Compound; Symmetry; Theory; Remark; B/G; v_l [km/s]; Transverse elastic wave velocity v_t [km/s]; Average sound speed v_avg [km/s]; T_Debye [K]; Minimum lattice contribution to the thermal conductivity [W/m-K]
LaNiZnN; P4/nmm; r²SCAN; metallic, and in good metals electrons carry most of the heat; 2.46; 5.05; 2.59; 2.91; 342; 0.89